Compound  Space group  Theory  Result
Zr2TaMn3  P4/mmm  optPBE-vdW  volume of the conventional unit cell 93.47 Å³; number of atoms in the cell 6
h-scandium(III) nitride  -  PET-OMat-S (machine-learned potential)  volume of the conventional unit cell (Z = 2) 54.47 Å³
monoclinic Ba1 C1 Si1  P2  r2SCAN  volume of the conventional unit cell 948.2 Å³; number of atoms in the cell 36
cubic Cu6 Se8 Ti1 V1  F-43m  r2SCAN  volume of the conventional unit cell (Z = 4) 1421 Å³
Y2ScCu3O6  C2/m  r2SCAN  volume of the conventional unit cell 345.7 Å³; number of formula units Z 2
orthorhombic F5 Mo2 Na1 O4  Ama2  HSE06+D3  volume of the conventional unit cell 681.1 Å³; number of atoms in the cell 48
monoclinic Ca4 Co1 O5  C2/m  r²SCAN+U+rVV10  volume of the conventional unit cell (Z = 2) 255.2 Å³
orthorhombic C1 Hf2 Mo2 N2  Imm2  BEEF-vdW  volume of the conventional unit cell (Z = 2) 173.7 Å³
orthorhombic tridymite (silicon(IV) oxide)  C222_1  PBE  volume of the conventional unit cell (Z = 8) 377.3 Å³
Heusler Ni2NbGa  Fm-3m  rVV10  volume of the conventional unit cell 218.6 Å³; number of atoms in the cell 16; volume per atom 13.66 Å³
PtAl  P4/mmm  PBE  volume of the conventional unit cell (2 atoms) 29.51 Å³
Mg3Cu2Zn2P4  P-3m1  PBEsol  volume of the conventional unit cell (11 atoms) 177.0 Å³